First-principles data

With PET-OMAD-S (machine-learned potential), we obtain for tetragonal BaSn2PAs (P4mm, no. 99) a unit cell volume (Z = 1) of 166.4 Å³.
With PET-OMAD-S (machine-learned potential), we obtain for orthorhombic W2MoSi6 (C222, no. 21) a unit cell volume of 239.1 Å³ and a number of formula units Z of 2.
With DFT (PBEsol), we obtain for orthorhombic Nb3WMo2 (Cmmm, no. 65) a unit cell volume of 196.2 Å³ and a number of formula units Z of 2.
Calculations on L12 Pt3Sn (Pm-3m, no. 221) with DFT (r2SCAN) yield a unit cell volume of 65.23 Å³, a number of atoms in the cell of 4 and a volume per atom of 16.31 Å³.
Calculations on hexagonal niobium(IV) carbide (P6_3mc, no. 186) with DFT (r2SCAN) yield a unit cell volume of 168.6 Å³, a number of atoms in the cell of 12 and a volume per atom of 14.05 Å³.
Calculations on triclinic ZnAl2SnN4 (P1, no. 1) with DFT (r2SCAN) yield a unit cell volume (16 atoms) of 190.0 Å³.
Calculations on Rb2Te2 (Pbam) with r²SCAN+rVV10 yield a unit cell volume (32 atoms) of 1246 Å³ and a volume per atom of 38.94 Å³.
With MACE-MPA-0 (machine-learned potential), we obtain for trigonal Pd2ScTe3 (P-3m1, no. 164) a unit cell volume of 298.4 Å³ and a number of atoms in the cell of 12.
Calculations on antiperovskite ZnCo3C with PET-OMat-S (machine-learned potential) yield a unit cell volume of 51.96 Å³ and a number of atoms in the cell of 5.
Calculations on tetragonal TaAl2W3 (P4/mmm, no. 123) with TPSS yield a unit cell volume of 94.71 Å³ and a number of formula units Z of 1.
Calculations on monoclinic Si4Ge2CSn (Pm, no. 6) with PET-MAD-S 1.6 (machine-learned potential) yield a unit cell volume (8 atoms) of 155.8 Å³.
With hybrid DFT (HSE06), we obtain for tetragonal CrMoNi8 (P4/m, no. 83) a unit cell volume (10 atoms) of 108.5 Å³.
Calculations on TaAlCu4 (F-43m) with MACE-MPA-0 (machine-learned potential) yield a unit cell volume of 312.2 Å³ and a number of formula units Z of 4.
With DFT (r2SCAN), we obtain for rhombohedral Sn2GePb5 (R3m, no. 160) a unit cell volume (hexagonal axes, Z = 3) of 905.6 Å³.
With DFT (r2SCAN), we obtain for trigonal CsInTe (P3m1, no. 156) a unit cell volume (3 atoms) of 135.1 Å³ and a volume per atom of 45.03 Å³.
Calculations on tetragonal TaWC2 (P4/mmm, no. 123) with DFT (PBE) yield a unit cell volume of 43.46 Å³, a number of formula units Z of 1 and a volume per atom of 10.86 Å³.
Calculations on NbWS2Se2 (P-3m1) with HSE06+D3(BJ) yield a unit cell volume of 221.9 Å³ and a number of atoms in the cell of 12.
With hybrid DFT (HSE06), we obtain for monoclinic lanthanum diarsenide (P2_1/m, no. 11) a unit cell volume (6 atoms) of 147.9 Å³.
With DFT (r2SCAN), we obtain for cubic titanium orthosilicate (F-43m, no. 216) a unit cell volume (Z = 4) of 491.0 Å³.
With hybrid DFT (HSE06), we obtain for BeCr3O6 (Pmn21) a unit cell volume (Z = 2) of 185.0 Å³ and a volume per atom of 9.250 Å³.
Calculations on orthorhombic NbRu4Al3 (Cmmm, no. 65) with DFT (r2SCAN) yield a unit cell volume (Z = 2) of 222.5 Å³ and a volume per atom of 13.91 Å³.
Calculations on rhombohedral KLuO2 (R-3m, no. 166) with r²SCAN+rVV10 yield a unit cell volume (hexagonal axes) of 180.1 Å³ and a number of atoms in the cell of 12.
With SevenNet-0 (machine-learned potential), we obtain for A-type scandium(III) oxide a unit cell volume of 56.34 Å³ and a number of formula units Z of 1.
Calculations on TlAsTe2 (R-3m) with hybrid DFT (HSE06) yield a unit cell volume (hexagonal axes, 12 atoms) of 367.0 Å³.
With DFT (r2SCAN), we obtain for WVGeSi3 (Cm) a unit cell volume of 161.4 Å³ and a number of formula units Z of 2.
With PET-OMAD-S (machine-learned potential), we obtain for orthorhombic SrCa2Zn2 (Cmmm, no. 65) a unit cell volume (Z = 2) of 305.6 Å³ and a volume per atom of 30.56 Å³.
With DFT (r2SCAN), we obtain for CaGe(BO3)2 (R-3) a unit cell volume (hexagonal axes, Z = 3) of 300.3 Å³ and a volume per atom of 10.01 Å³.
Calculations on BaSn2 (P-3m1) with DFT (PBE) yield a unit cell volume of 109.3 Å³ and a number of formula units Z of 1.
With r²SCAN+rVV10, we obtain for tetragonal AgMg2GaS4 (I-42m, no. 121) a unit cell volume of 349.9 Å³ and a number of atoms in the cell of 16.
Calculations on tetragonal Cd2HgSTe2 (I-4m2, no. 119) with Stillinger-Weber (force field) yield a unit cell volume of 367.5 Å³, a number of atoms in the cell of 12 and a volume per atom of 30.62 Å³.
Calculations on MnFePdNi (P4mm) with DFT (PBEsol) yield a unit cell volume (Z = 1) of 49.92 Å³.
Calculations on Al (Fm-3m) with BEEF-vdW yield a unit cell volume of 65.08 Å³ and a number of atoms in the cell of 4.